## TaNb4C4 (space group I4/m)
r²SCAN+rVV10, from the optical spectrum results
ω_p,intra: 3.99 eV

## K₆SrBi (space group P4/nmm, no. 129), wavelength: 633, thickness: 10
r²SCAN, from the optical spectrum results
ω_p,intra: 2.25 eV

## Na5Cr3O6 (space group R-3m), wavelength: 633, thickness: 10
r²SCAN, from the optical spectrum results
ω_p,intra: 3.10 eV

## Sc3Te2Se (space group C2/m)
r²SCAN, from the optical spectrum results
ω_p,intra: 1.86 eV